Calculated properties

According to r2SCAN, TiNiPd3 (space group C2/m, monoclinic) has a convex hull distance ΔE_hull of 97 meV/atom, an atomization energy per atom of 4.76 eV per atom, a D(E_F) of 0.54 per eV per atom, a bare Sommerfeld coefficient of 6.40 mJ/(mol K²) and a mass density of 10.06 g/cm³.

At the r2SCAN level, LaCo2As2 (space group P4/nmm, tetragonal) shows a convex hull distance ΔE_hull of 85 meV/atom, an atomization energy per atom of 4.56 eV per atom, a D(E_F) of 0.53 per eV per atom, a bare Sommerfeld coefficient of 6.25 mJ/(mol K²) and a mass density of 8.09 g/cm³.

According to r2SCAN, Ba4Cu11Te8S2 (space group Pm) has a convex hull distance ΔE_hull of 0.0 meV/atom, an atomization energy per atom of 3.79 eV per atom, a D(E_F) of 0.21 per eV per atom, a bare Sommerfeld coefficient of 12.5 mJ/(mol K²), a mass density of 6.55 g/cm³ and a SOC-corrected formation energy of -0.781 eV per atom.

According to r2SCAN, ordered Ta0.7Nb0.3 (space group P21/m, monoclinic) has a convex hull distance ΔE_hull of 9 meV/atom, an atomization energy per atom of 7.50 eV per atom, a D(E_F) of 1.24 per eV per atom, a bare Sommerfeld coefficient of 2.92 mJ/(mol K²), a mass density of 14.23 g/cm³ and a SOC-corrected formation energy of 0.000 eV per atom. In experiments on Ta0.7Nb0.3 (alloy, Im-3m), the Sommerfeld coefficient is 5.83 mJ/(mol K²).

According to r2SCAN, Zr6ZnGa (space group Pm-3, cubic) has a convex hull distance ΔE_hull of 46 meV/atom, an atomization energy per atom of 5.04 eV per atom, a D(E_F) of 0.38 per eV per atom, a bare Sommerfeld coefficient of 7.12 mJ/(mol K²) and a mass density of 6.84 g/cm³.

At the r2SCAN level, LaYGa6 (space group P-6m2, hexagonal) shows a convex hull distance ΔE_hull of 35 meV/atom, an atomization energy per atom of 3.74 eV per atom, a D(E_F) of 0.29 per eV per atom, a bare Sommerfeld coefficient of 5.44 mJ/(mol K²) and a mass density of 6.56 g/cm³.

At the r2SCAN level, MnIr5 (space group P2/m, monoclinic) shows a convex hull distance ΔE_hull of 18 meV/atom, an atomization energy per atom of 6.64 eV per atom, a D(E_F) of 0.77 per eV per atom, a bare Sommerfeld coefficient of 10.92 mJ/(mol K²), a mass density of 20 g/cm³ and a SOC-corrected formation energy of -0.167 eV per atom.

At the r2SCAN level, Ni2CoSe4 (space group Imma) shows a convex hull distance ΔE_hull of 0.0 meV/atom, an atomization energy per atom of 3.82 eV per atom, a D(E_F) of 0.42 per eV per atom, a bare Sommerfeld coefficient of 6.86 mJ/(mol K²) and a mass density of 6.80 g/cm³.

At the r2SCAN level, NiRh4Pt5 (space group Pmmm, orthorhombic) shows a convex hull distance ΔE_hull of 21 meV/atom, an atomization energy per atom of 5.52 eV per atom, a D(E_F) of 1.41 per eV per atom, a bare Sommerfeld coefficient of 33.2 mJ/(mol K²), a mass density of 16.79 g/cm³ and a SOC-corrected formation energy of -0.041 eV per atom.

At the r2SCAN level, Sr2NiPtIn4 (space group Amm2, orthorhombic) shows a convex hull distance ΔE_hull of 30 meV/atom, an atomization energy per atom of 3.54 eV per atom, a D(E_F) of 0.42 per eV per atom, a bare Sommerfeld coefficient of 7.92 mJ/(mol K²), a mass density of 7.66 g/cm³ and a SOC-corrected formation energy of -0.597 eV per atom.

At the r2SCAN level, AgAu2Zn2 (space group P4/mbm, tetragonal) shows a convex hull distance ΔE_hull of 24 meV/atom, an atomization energy per atom of 2.70 eV per atom, a D(E_F) of 0.24 per eV per atom, a bare Sommerfeld coefficient of 2.85 mJ/(mol K²), a mass density of 12.84 g/cm³ and a SOC-corrected formation energy of -0.176 eV per atom.

At the r2SCAN level, Hf5Te4 (space group I4/m, tetragonal) shows a convex hull distance ΔE_hull of 27 meV/atom, an atomization energy per atom of 5.26 eV per atom, a D(E_F) of 0.58 per eV per atom, a bare Sommerfeld coefficient of 12.33 mJ/(mol K²), a mass density of 10.69 g/cm³ and a SOC-corrected formation energy of -0.714 eV per atom.

At the r2SCAN level, Ca4MgAl3 (space group Pbcm, orthorhombic) shows a convex hull distance ΔE_hull of 2 meV/atom, an atomization energy per atom of 2.85 eV per atom, a D(E_F) of 0.36 per eV per atom, a bare Sommerfeld coefficient of 6.80 mJ/(mol K²) and a mass density of 2.02 g/cm³.

According to r2SCAN, LaMgAuSi2 (space group I-4m2, tetragonal) has a convex hull distance ΔE_hull of 35 meV/atom, an atomization energy per atom of 4.34 eV per atom, a D(E_F) of 0.28 per eV per atom, a bare Sommerfeld coefficient of 3.30 mJ/(mol K²), a mass density of 6.93 g/cm³ and a SOC-corrected formation energy of -0.678 eV per atom.

At the r2SCAN level, RhZn5 (space group Cmmm) shows a convex hull distance ΔE_hull of 39 meV/atom, an atomization energy per atom of 2.38 eV per atom, a D(E_F) of 0.28 per eV per atom, a bare Sommerfeld coefficient of 3.90 mJ/(mol K²) and a mass density of 8.72 g/cm³.

At the r2SCAN+rVV10 level, Th4PSe4 (space group C2/m, monoclinic) shows a convex hull distance ΔE_hull of 28 meV/atom, an atomization energy per atom of 6.29 eV per atom, a D(E_F) of 0.41 per eV per atom, a bare Sommerfeld coefficient of 8.64 mJ/(mol K²), a mass density of 8.34 g/cm³ and a SOC-corrected formation energy of -1.865 eV per atom.

At the r2SCAN level, MgHfPdCu (space group F-43m, cubic) shows a convex hull distance ΔE_hull of 45 meV/atom, an atomization energy per atom of 4.43 eV per atom, a D(E_F) of 0.58 per eV per atom, a bare Sommerfeld coefficient of 5.44 mJ/(mol K²), a mass density of 9.43 g/cm³ and a SOC-corrected formation energy of -0.410 eV per atom.

According to r2SCAN, Sc3TiC2S2 (space group P3m1, trigonal) has a convex hull distance ΔE_hull of 98 meV/atom, an atomization energy per atom of 6.22 eV per atom, a D(E_F) of 0.31 per eV per atom, a bare Sommerfeld coefficient of 5.76 mJ/(mol K²) and a mass density of 3.87 g/cm³.

According to r2SCAN, Ti9Co2Ru18B8 (space group P4/mbm, tetragonal) has a convex hull distance ΔE_hull of 24 meV/atom, an atomization energy per atom of 6.38 eV per atom, a D(E_F) of 0.34 per eV per atom, a bare Sommerfeld coefficient of 30.0 mJ/(mol K²) and a mass density of 8.94 g/cm³.

According to r2SCAN, LaRu2GeP (space group I4mm) has a convex hull distance ΔE_hull of 0.0 meV/atom, an atomization energy per atom of 5.73 eV per atom, a D(E_F) of 0.46 per eV per atom, a bare Sommerfeld coefficient of 5.45 mJ/(mol K²) and a mass density of 8.23 g/cm³.

According to r2SCAN, Hf2Au2In (space group P42/mnm) has a convex hull distance ΔE_hull of 23 meV/atom, an atomization energy per atom of 4.91 eV per atom, a D(E_F) of 0.37 per eV per atom, a bare Sommerfeld coefficient of 4.40 mJ/(mol K²), a mass density of 14.46 g/cm³ and a SOC-corrected formation energy of -0.563 eV per atom.

At the r2SCAN level, W2Rh3Ir3 (space group P-6m2, hexagonal) shows a convex hull distance ΔE_hull of 0.0 meV/atom, an atomization energy per atom of 7.04 eV per atom, a D(E_F) of 0.67 per eV per atom, a bare Sommerfeld coefficient of 12.56 mJ/(mol K²), a mass density of 18.26 g/cm³ and a SOC-corrected formation energy of -0.332 eV per atom.

At the r2SCAN level, CoPt3Cu2 (space group Cmmm) shows a convex hull distance ΔE_hull of 15 meV/atom, an atomization energy per atom of 5.09 eV per atom, a D(E_F) of 0.45 per eV per atom, a bare Sommerfeld coefficient of 6.30 mJ/(mol K²), a mass density of 15.82 g/cm³ and a SOC-corrected formation energy of -0.142 eV per atom.

According to r2SCAN, Sr2LaAg2 (space group P4/mbm, tetragonal) has a convex hull distance ΔE_hull of 56 meV/atom, an atomization energy per atom of 2.83 eV per atom, a D(E_F) of 0.89 per eV per atom, a bare Sommerfeld coefficient of 10.45 mJ/(mol K²) and a mass density of 5.32 g/cm³.